Computed values

Crystal; Symmetry; Theory; Mean bond length at the Sn site for 6-fold coordination [Å]
HfSnO4; P2_1/c; PBE; 2.092